Computed values

Compound; Symmetry; Case; Method; Remark; Result
Cr3Mn2O12; P2_1/c; -; r2SCAN+U; -; average electron effective mass 32.00 m0
gamma-Ga; Cmcm; -; DFT (r2SCAN); -; "Drude plasma frequency 5.77 eV; RMS Fermi velocity 8.68 ×10⁵ m/s; ρ0λ product 14.0 ×10⁻¹⁶ Ω m²; ħω_p,min 4.38 eV; ωp,max 7.58 eV; ρλ product along the best axis 9.16 ×10⁻¹⁶ Ω m²"
HfVO4; P2/c; -; r2SCAN+U; -; average spin moment ms per V site including the moments it induces 1 μ_B
BCuO2; I-42d; oxygen-site chlorine; hybrid DFT (HSE06); further charges may be stable; "E(1+/1−) - E_VBM 2.72 eV; E_CBM - E(1+/1−) 0.18 eV"